{"compound": "ordered RhGe0.5Si0.5", "space_group": "Pmn21", "method": "r2SCAN meta-GGA", "V/N [Å^3/atom]": 14.3}